Calculated properties

| formula | space group | theory | result |
|---|---|---|---|
| Tl₂MnGeF₆ | Fm3̄m, #225 | r²SCAN+U | density of states effective mass for electrons 3.0 m0; Nc at 300 K 1.3e+20 cm^-3; energy separation to the next conduction band of the same spin 0.17 eV; mh 1.9 m0; hole DOS mass mdh 3.6 m0; effective density of states in the valence band at 300 K 1.7e+20 cm^-3 |
| NaGe2VO6 | C2/c | r²SCAN+U | density of states effective mass for electrons 10 m0; Nc at 300 K 8.3e+20 cm^-3; energy separation to the next conduction band of the same spin 0.83 eV; mh 23 m0; hole DOS mass mdh 20 m0; effective density of states in the valence band at 300 K 2.3e+21 cm^-3 |
| ordered Li₃As₀.₅P₀.₅ | P6̄m2, #187 | r2SCAN meta-GGA | density of states effective mass for electrons 0.50 m0; Nc at 300 K 8.8e+18 cm^-3; energy separation to the next conduction band 4.13 eV; mh 0.93 m0; hole DOS mass mdh 1.8 m0; effective density of states in the valence band at 300 K 6.2e+19 cm^-3 |
| Mn₂GaCr₃O₈ | R3̄m, #166 | r²SCAN+U | density of states effective mass for electrons 1.3 m0; Nc at 300 K 3.8e+19 cm^-3; energy separation to the next conduction band of the same spin 0.17 eV; opposite-spin CB edge relative to the overall CB minimum 0.20 eV; mh 1.5 m0; hole DOS mass mdh 1.8 m0 |